Simulation summary

Task: estimate the DFT-r2SCAN result for Ti2Ta3Si4 in P21/c.
Answer: average Bader volume per Ti atom 11.1 Å³, average Bader volume per Ta atom 15.0 Å³ and average Bader volume per Si atom 18.2 Å³

Task: estimate the DFT-r2SCAN result for La3Ag2Al9 in Immm, no. 71.
Answer: average Bader volume per La atom 23.1 Å³, average Bader volume per Ag atom 25.3 Å³ and average Bader volume per Al atom 19.5 Å³

Q: What does DFT-r2SCAN give for PbMgCdO4 in Imma?
A: The average Bader volume per Pb atom is 13.8 Å³, the average Bader volume per Mg atom is 4.8 Å³, the average Bader volume per Cd atom is 17.5 Å³ and the average Bader volume per O atom is 14.5 Å³.

Task: estimate the DFT-r2SCAN result for CaZn2 in Fd-3m, no. 227.
Answer: average Bader volume per Ca atom 14.6 Å³ and average Bader volume per Zn atom 22.1 Å³

Q: What does DFT-r2SCAN give for InSn2S3 in Immm, no. 71?
A: The average Bader volume per In atom is 20.4 Å³, the average Bader volume per Sn atom is 21.9 Å³ and the average Bader volume per S atom is 26.3 Å³.

Task: estimate the r2SCAN+rVV10 result for SrSn2P2 in P-3m1, no. 164.
Answer: average Bader volume per Sr atom 18.9 Å³, average Bader volume per Sn atom 28.9 Å³ and average Bader volume per P atom 29.8 Å³

Q: What does DFT-r2SCAN give for Ta4W3Mo4 in C2/m, no. 12?
A: The average Bader volume per Ta atom is 15.4 Å³, the average Bader volume per W atom is 18.0 Å³ and the average Bader volume per Mo atom is 16.3 Å³.

Task: estimate the r2SCAN+rVV10 result for Rb2UPuSe6 in Fm-3m, no. 225.
Answer: average Bader volume per Rb atom 29.7 Å³, average Bader volume per U atom 18.5 Å³, average Bader volume per Pu atom 19.8 Å³ and average Bader volume per Se atom 37.1 Å³

Q: What does r2SCAN+rVV10 give for Ca2BiAs in P4/mmm, no. 123?
A: The average Bader volume per Ca atom is 14.7 Å³, the average Bader volume per Bi atom is 43.0 Å³ and the average Bader volume per As atom is 34.1 Å³.

Task: estimate the DFT-r2SCAN result for Y5Hf3N8 in R-3m, no. 166.
Answer: average Bader volume per Y atom 12.8 Å³, average Bader volume per Hf atom 11.4 Å³ and average Bader volume per N atom 14.3 Å³

Q: What does r2SCAN+rVV10 give for ZrHSeI in R3m, no. 160?
A: The average Bader volume per Zr atom is 12.8 Å³, the average Bader volume per H atom is 6.1 Å³, the average Bader volume per Se atom is 30.2 Å³ and the average Bader volume per I atom is 34.2 Å³.

Q: What does r2SCAN+rVV10 give for Sr3AgBi3 in C2/m, no. 12?
A: The average Bader volume per Sr atom is 21.7 Å³, the average Bader volume per Ag atom is 26.6 Å³ and the average Bader volume per Bi atom is 47.0 Å³.

Task: estimate the DFT-r2SCAN result for Li2Ba2UO6 in R-3m, no. 166.
Answer: average Bader volume per Li atom 3.1 Å³, average Bader volume per Ba atom 24.5 Å³, average Bader volume per U atom 13.8 Å³ and average Bader volume per O atom 15.9 Å³

Task: estimate the DFT-r2SCAN result for HfTiO4 in I-4m2, no. 119.
Answer: average Bader volume per Hf atom 10.2 Å³, average Bader volume per Ti atom 7.0 Å³ and average Bader volume per O atom 14.8 Å³

Task: estimate the DFT-r2SCAN result for Rh2CoAl in P4/mmm, no. 123.
Answer: average Bader volume per Rh atom 18.4 Å³, average Bader volume per Co atom 10.5 Å³ and average Bader volume per Al atom 4.8 Å³

Task: estimate the DFT-r2SCAN result for Y2Ni4RhGe3 in P-4m2, no. 115.
Answer: average Bader volume per Y atom 14.8 Å³, average Bader volume per Ni atom 14.2 Å³, average Bader volume per Rh atom 18.5 Å³ and average Bader volume per Ge atom 17.4 Å³